{"compound": "a-Al16.7Si14.5Sc5.9O62.9", "method": "r²SCAN", "remark": "a learned potential made the glass", "formation energy [eV atom⁻¹]": -3.110}
{"compound": "amorphous Si51Y39Ti10 oxynitride with 37% N", "method": "r²SCAN", "remark": "a learned potential made the glass", "formation energy [eV atom⁻¹]": -2.551}
{"compound": "amorphous Si51Sr23Sc20Ti6 oxynitride with 14% N", "method": "r²SCAN", "remark": "a learned potential made the glass", "formation energy [eV atom⁻¹]": -2.927}
{"compound": "a-Si23.3Al14.9O47.6N14.2", "method": "r²SCAN", "remark": "a learned potential made the glass", "formation energy [eV atom⁻¹]": -2.484}
{"compound": "amorphous Ge13Sb5Te71.3Se10.7", "method": "r²SCAN+D3", "remark": "a learned potential made the glass", "formation energy [eV atom⁻¹]": 0.036}
{"compound": "amorphous Y-doped SiO2 (11 cation % Y)", "method": "r²SCAN", "remark": "a learned potential made the glass", "formation energy [eV atom⁻¹]": -2.995}
{"compound": "amorphous Al46Si44Ti10 oxide", "method": "r²SCAN", "remark": "a learned potential made the glass", "formation energy [eV atom⁻¹]": -3.007}
{"compound": "a-Si26.9Al7.6Ti1.8O52.8N10.8", "method": "r²SCAN", "remark": "a learned potential made the glass", "formation energy [eV atom⁻¹]": -2.576}
{"compound": "amorphous germanium-silicon-sulfur (31 at.% Ge, 7 at.% Si and 62 at.% S)", "method": "r²SCAN+D3", "remark": "a learned potential made the glass", "formation energy [eV atom⁻¹]": -0.341}
{"compound": "amorphous Sb19Ge15Te66", "method": "r²SCAN+D3", "remark": "a learned potential made the glass", "formation energy [eV atom⁻¹]": 0.020}
{"compound": "a-Si17.2Y16.5La2.9O63.4", "method": "r²SCAN", "remark": "a learned potential made the glass", "formation energy [eV atom⁻¹]": -3.406}
{"compound": "amorphous silicon-tellurium-selenium (15 at.% Si, 32.3 at.% Te and 52.7 at.% Se)", "method": "r²SCAN+D3", "remark": "a learned potential made the glass", "formation energy [eV atom⁻¹]": -0.115}